Computed values

[r2SCAN] MoMnCo6 [Pmm2]: density of states at the Fermi level = 0.83 per eV per atom
[r2SCAN] RhIr3Ge4 [Pm]: reflectance at 450 nm = 47 %, reflectance at 550 nm = 44 %, reflectance at 633 nm = 46 %, reflectance at 650 nm = 46 %
[r2SCAN] Si0.4B0.34Al0.26O1.7 glass (remark: a learned potential made the glass): low-frequency dielectric constant = 3.993
[HSE06] CdCuAgSiTe4 [I-4]: calculated minimum vertical gap between the valence and conduction bands = 1.12 eV, calculated band gap with SOC = 0.90 eV
[r2SCAN] Sn2GaBa [P21/m]: density of states at the Fermi level = 0.25 per eV per atom
[r2SCAN+D3(BJ)-ATM] In2Rh [Fm-3m]: density of electronic states g(E) within roughly 0.4 eV on either side of the Fermi level = 0.473 states/eV per atom
[r2SCAN + SOC] GaTeCl [Pnnm]: valence-band spin splitting = 0.00 meV, linear-in-k valence-band spin-splitting parameter = 0.00 eV Å, spin splitting of the conduction band = 0.00 meV, coefficient α of the linear-in-k spin splitting in the conduction band = 0.00 eV Å
[r2SCAN] 2H-WS2, N(S)–Nb(W) pair: lowest energy found at a separation of 3.96 Å relative to the nearest-neighbor pair (charge state -2) = -0.18 eV, lowest energy found at a separation of 4.6 Å relative to the nearest-neighbor pair (charge state -2) = -0.48 eV, lowest energy found at a separation of 5.06 Å relative to the nearest-neighbor pair (charge state -2) = -0.19 eV
[HSE06, as a correction to r2SCAN+rVV10] ordered Mg0.5Cd0.5SnP2(110) slab [I-4] (remark: about 0.5 eV less on a face of like energy): E_vac − E_VBM (HSE06) = 5.74 eV, HSE06 electron affinity of the most stable surface = 4.02 eV
[r2SCAN+U shifted to the HSE06 gap] Ba3Cr2O6 [R-3c]: energy at which direct absorption first reaches 1 per micrometre = 4.05 eV, calculated excess of the optical onset over the energy gap = 0.05 eV, energy at which direct absorption first reaches 10 per micrometre = 4.96 eV, α_dir(589 nm) = 0.00 per μm, theoretical maximum power conversion efficiency of a 0.5 μm thick solar cell from direct absorption = 0.0 %
[DD-r2SCANH] ordered Sn0.5Si1.5O3 [R3], R3 ordered phase, 46% dissimilar pairs: calculated band gap = 3.22 eV
[r2SCAN+rVV10] Ag2MnGeTe4 [I-42m] (remark: without LO-TO splitting): highest-frequency Γ mode without LO–TO splitting = 221 cm⁻¹
[RPA+ on r2SCAN's orbitals] diamond-cubic C, interstitial manganese diffusion, singly positive: three-dimensional diffusion barrier = 1.96 eV
[r2SCAN] La2Nb2O5Se2 [I4/mmm]: ħω_p = 2.51 eV, r.m.s. Fermi speed = 4.80 ×10⁵ m/s, ρ0 × λ = 38.0 ×10⁻¹⁶ Ω m², ωp,min = 0.20 eV, maximum plasma frequency = 3.07 eV, product of bulk resistivity and mean free path (ρ0λ) along the optimal axis = 25.4 ×10⁻¹⁶ Ω m²
[PET-OMat-S+D3(BJ) (machine-learned potential)] MgRbSb [P4/nmm]: frequency of the lowest Γ-point optical mode (negative values denote imaginary frequencies) = 63.02 cm⁻¹, orientation-averaged phonon thermal conductivity at 300 K = 3.288 W m⁻¹ K⁻¹, phonon thermal conductivity κph in the plane normal to c at 300 K = 4.088 W m⁻¹ K⁻¹, lattice thermal conductivity κL along c at 300 K = 1.689 W m⁻¹ K⁻¹, mean κ_lat of the monoisotopic crystal at T = 300 K = 3.370 W m⁻¹ K⁻¹
[r2SCAN+rVV10] PtSe2F [P-1]: ΔE_hull = 115 meV atom⁻¹, cohesive energy = 3.86 eV per atom, density ρ = 8.14 g/cm3, E_form (SOC) = -0.745 eV per atom
[r2SCAN] Sn3RhSr3 [C2/m] (remark: metallic, and in good metals electrons carry most of the heat): ratio of bulk modulus to shear modulus = 2.00, longitudinal sound velocity vL = 3.63 km/s, vt = 1.99 km/s, average sound velocity = 2.21 km/s, θ_Debye = 211 K, minimum lattice thermal conductivity κ_min = 0.43 W m⁻¹ K⁻¹
[HSE06] AlAgNi [Cmcm], lattice fixed to that of NiCuAl: frequency of the lowest Γ-point optical mode (negative values denote imaginary frequencies) = 54.34 cm⁻¹
[r2SCAN with HSE06 band edges] BaSrMgSi2O7 [P21], N on O's site, site 2a at 0.35 0.33 0.74: ε(+/0) − Ev = 1.05 eV, Ec − ε(+/0) = 5.25 eV, ε(0/−) − Ev = 2.57 eV, Ec − ε(0/−) = 3.73 eV
[r2SCAN+rVV10] YLa2CaSb4 [P2/m]: elastic tensor component C46 = 18.6 GPa
[r2SCAN] stannite Cu2HgGeS4 [I-42m]: average ion-clamped dielectric constant = 10.54
[r2SCAN] Ga4ZnPt3La2 [P-4m2]: interband imaginary permittivity ε″ at 3 eV = 7.3, interband imaginary permittivity ε″ at 5 eV = 8.2
[r2SCAN] BiRh2Se2 [P21/m]: CIE 1976 lightness = 77, redness (a*) = -1, CIE b* = 5, colour coordinate C* (CIELAB) = 5
[r2SCAN+rVV10] InZn2AgSe4(102) slab [I-42m]: E_vac − E_VBM = 5.80 eV